{"compound": "tetragonal scandium copper silicide (ScCu2Si2)", "space_group": "I4/mmm, #139", "system": "(001) surface plane, outermost layer a half-occupied layer of Sc, subsurface Si", "method": "r²SCAN", "tensile surface stress averaged over directions [N/m]": 1.3}